Calculated properties

- SrPb2Cl6 (space group Pnnm): r²SCAN unit-cell volume 607.1 Å³, number of atoms in the cell 18
- Na2Pb2Te3 (space group R-3m): r²SCAN+rVV10 conventional cell volume (hexagonal axes) 689.2 Å³, number of atoms in the cell 21, volume per atom 32.82 Å³
- lithium aluminum selenide (space group P-4m2): rVV10 unit-cell volume 91.55 Å³, number of atoms in the cell 4
- CdMg2Bi2 (space group P-3m1): GGA-PBEsol unit-cell volume (Z = 1) 140.9 Å³
- palladium ditelluride (space group P-3m1): GGA-PBE conventional cell volume 77.96 Å³, number of formula units Z 1
- sodium tungstate (space group Fd-3m): r²SCAN unit-cell volume (56 atoms) 751.0 Å³
- Cs2LiLuCl6 (space group Fm-3m): GGA-PBE volume of the unit cell (40 atoms) 1174 Å³
- AlGa3S4Se2 (space group Cm): r²SCAN unit cell volume (20 atoms) 495.5 Å³, volume per atom 24.78 Å³